First-principles data

r2SCAN gives a neutral gallium vacancy in Ga3 Nb5 (I4/mcm, No. 140) (4a site (0, 0, 0.25), Ga-rich conditions) a ΔE_f of 3.14 eV.
r²SCAN+rVV10 predicts that Cr₂AlC (0001) (P6₃/mmc) on a Bi₄Se₃ (0001) (R-3m) substrate has a separation work of 2.66 J m-2, a shortest distance across the interface of 2.38 Å and a contact potential of -0.21 eV.
r²SCAN+rVV10 predicts that F1 Hf1 K1 Se2 (P2₁/m, No. 11) has an E_hull of 0.0 meV/atom, a cohesive energy of the solid of 5.03 eV/atom, a volumetric mass density of 5.35 g/cc and a heat of formation with spin-orbit effects included of -2.248 eV/atom.
r2SCAN predicts that B3 Y4 (Cmcm, No. 63) has a ΔH_f of -0.36 eV/atom.
r²SCAN+rVV10 gives Ba2SiS (Cmcm) a bulk modulus K of 39 GPa.
r²SCAN+U predicts that Cr1 O4 V1 (Pmn2₁, No. 31) has a m_e*[100] of 1.8 m0, an electron effective mass along the c axis of 5.9 m0 and an electron effective mass along b of 8.5 m0.
r2SCAN predicts that Au1 In5 Pd6 (Immm, No. 71) has a bare plasma frequency ω_pl of 6.90 eV, a v_F,rms of 9.68 ×10⁵ m/s, a ρλ of 10.3 ×10⁻¹⁶ Ω m², a lowest free-carrier plasma energy of 6.74 eV, a maximum plasma energy ħω_p of 7.17 eV and an electrical resistivity times electron mean free path (ρ·λ) for transport along the best axis of 9.83 ×10⁻¹⁶ Ω m².
r²SCAN+rVV10 predicts that C11H12N6O3 (Cc) has an average Bader volume of C of 9.6 Å³, an average Bader volume of H of 4.9 Å³, an average Bader volume of O of 16.0 Å³ and an average Bader volume of N of 12.7 Å³.
r²SCAN+rVV10 gives K3 S6 Sc1 Tb2 (C2/m, No. 12) an n-type DOS effective mass of 1.5 m0, a N_c at 300 K of 4.4e+19 cm⁻³, an energy difference between the first and second conduction bands of 0.39 eV, a hole effective mass m_h* of 0.83 m0, a m*_DOS,h of 1.6 m0 and an effective density of states for holes at T = 300 K of 5e+19 cm⁻³.
r2SCAN predicts that La2 O13 P4 (C2/c, No. 15) has a stiffness matrix element C11 of 117 GPa, a stiffness matrix element C12 of 21.7 GPa, a stiffness matrix element C13 of 37.3 GPa, a stiffness matrix element C22 of 109 GPa, a stiffness matrix element C23 of 23.3 GPa and a stiffness matrix element C33 of 145 GPa.
r²SCAN with HSE06 band edges predicts that MgAu on ZnO(0001) (remark: this method failed its lab check) has an E_c − E_F at the interface of -0.69 eV and an E_F − E_v at the interface of 3.19 eV.
r²SCAN+rVV10 predicts that Br1 Ga1 Hg2 (P2₁/m, No. 11) has a magnitude of the Br quadrupole coupling constant of 15.2 MHz and a frequency of the uppermost Br NQR line of 7.89 MHz.
r2SCAN gives Cm₆WO₁₂ (R-3, No. 148) a computed direct band gap of 2.12 eV.
GFN1-xTB (tight binding) predicts that As7 B1 Ga5 In1 (R3m, No. 160) has a lowest Γ-point phonon frequency excluding acoustic modes (imaginary reported as negative) of 23.36 cm-1.
r2SCAN gives In2 Mg6 N1 (P4/mmm, No. 123) an interband contribution to ε_2 at 0.5 eV of 69, an interband contribution to ε_2 at 0.75 eV of 50, an interband contribution to ε_2 at 1 eV of 32, an interband contribution to ε_2 at 1.25 eV of 28, an interband contribution to ε_2 at 1.5 eV of 25 and an interband contribution to ε_2 at 2 eV of 21.
r²SCAN+rVV10 shifted to the HSE06 gap gives CsFe₄HC₁₃O₁₃ (Cc, No. 9) a n(0) of 1.97, a high-frequency relative permittivity of 3.89, a 589 nm refractive index of 2.10, an optical anisotropy Δn in the long-wavelength limit of 0.117, a birefringence Δn at 589 nm of 0.211 and a direct absorption edge (α = 1 μm⁻¹) of 2.68 eV.
HSE06 gives Dy1 Mo1 O6 Pa1 (P4₂nm, No. 102) (remark: 4f levels left out) a computed direct band gap of 1.83 eV.
G0W0 from r²SCAN predicts that Al3 Mg1 (Pm-3m, No. 221) has a τ_e at 2 eV (G₀W₀) of 10.7 fs, a G0W0 electron inelastic mean free path at 2 eV of 16.3 nm, a G0W0 electron inelastic mean free path at 5 eV of 3.7 nm, a G0W0 hole lifetime at 2 eV of 9.0 fs and a hole λ_inel (2 eV, G₀W₀) of 10.8 nm.
HSE06 gives C3 Mo1 Si1 Ti1 (P3m1, No. 156) a DOS within ~0.2 eV of E_F of 0.290 states/eV per atom.
r²SCAN+rVV10 gives Cu₃TaTe₄ (110) (P-43m) on a CuInS₂ (101) (I-42d) substrate a separation work of 0.669 J m-2, a shortest distance across the interface of 2.17 Å and an interfacial dipole energy of -0.978 eV.
r²SCAN shifted to the HSE06 gap gives Na4 O4 Si1 (P-1, No. 2) a direct absorption edge (α = 1 μm⁻¹) of 5.82 eV, a computed excess of the optical onset over the energy gap of 0.78 eV, a direct absorption edge (α = 10 μm⁻¹) of 6.23 eV, an optical absorption coefficient for vertical transitions at a wavelength of 589 nm of 0.00 per μm and a maximum theoretical PV efficiency for a 0.5-micrometer-thick absorber (direct absorption only) of 0.0 %.
PBEsol predicts that the (0001) surface of Re3B4 (P63/mmc) has a surface energy per unit area of 3.69 J m-2.
r²SCAN+rVV10 gives Cd1 In1 Li1 Se3 (Cm, No. 8) an E_hull of 9 meV/atom, a cohesive energy of the solid of 3.20 eV/atom and a volumetric mass density of 4.90 g/cc.
r2SCAN predicts that the Sr 3d XPS peak of tetragonal SrMoO₄ (reference: strontium, in space group 225) has a binding energy below the valence band edge of 130.75 eV, a BE shift of -3.45 eV, an initial-state contribution to the core-level shift of -5.38 eV and a final-state contribution to the CLS of 1.93 eV.